DFT results

Rb2MnVS4 (Fddd) by r2SCAN+rVV10 -> magnetic moment per formula unit 0.00 μB
TiAl₂AuS₅ (P3m1) by r2SCAN+rVV10 (remark: the magnetic order is undecided) -> total magnetic moment per formula unit 0.77 μB
ScBiTe₃ (R3m) by r2SCAN+D4 -> net magnetic moment 0.00 μB per formula unit
GaGe₁₄Sb (F-43m) by r2SCAN -> net moment 0.00 μB/formula unit
CdP₂H (P2₁/c) by r2SCAN -> net magnetic moment 0.00 μB per formula unit
TaMnGe (P-62m) by r2SCAN (remark: the magnetic order is undecided) -> total magnetic moment 0.8 μB/formula unit
LiC₂ (P6/mmm) by r2SCAN -> magnetic moment per formula unit 0.00 μB
B2 PtMn by revTPSS (remark: not the ground state) -> total spin moment 4.52 μB/formula unit